Simulation summary

crystal & functional & interlayer binding energy [meV/Å²] & interlayer distance [angstrom] & dipole-induced potential step at the interface [eV] \\
\hline
W0.5Mo0.5S2/ZrSe2 bilayer & r²SCAN+rVV10 & 15.60 & 3.402 & -0.035 \\